Simulation summary

We ran r2SCAN meta-GGA on trigonal AgScSe2 (P-3m1) and found that its mean on site force constant (Ag) is 26 N/m, its mean on site force constant (Sc) is 103 N/m and its mean on site force constant (Se) is 96 N/m.

We ran r2SCAN meta-GGA on alpha-P3N5 (C2/c) and found that its mean on site force constant (P) is 827 N/m and its mean on site force constant (N) is 527 N/m.

When monoclinic CuP2O6 (C2/c) is calculated with r2SCAN meta-GGA, the mean on site force constant (Cu) is 211 N/m, the mean on site force constant (P) is 1021 N/m and the mean on site force constant (O) is 397 N/m.

We ran r²SCAN+U+rVV10 on monoclinic CoMn5O12 (C2/m) and found that its mean on site force constant (Co) is 509 N/m, its mean on site force constant (Mn) is 463 N/m and its mean on site force constant (O) is 254 N/m.

We ran r²SCAN+rVV10 on C2HK5N4 (P4/ncc) and found that its mean on site force constant (K) is 42 N/m, its mean on site force constant (C) is 834 N/m, its mean on site force constant (N) is 444 N/m and its mean on site force constant (H) is 25 N/m.

We ran r2SCAN meta-GGA on orthorhombic CaY2O4 (Cmcm) and found that its mean on site force constant (Ca) is 114 N/m, its mean on site force constant (Y) is 251 N/m and its mean on site force constant (O) is 145 N/m.

We ran r2SCAN meta-GGA on pyrite FeS2 (Pa-3) and found that its mean on site force constant (Fe) is 289 N/m and its mean on site force constant (S) is 240 N/m.

When rhombohedral Tl3SbS3 (R3m) is calculated with r²SCAN+rVV10, the mean on site force constant (Tl) is 32 N/m, the mean on site force constant (Sb) is 166 N/m and the mean on site force constant (S) is 79 N/m.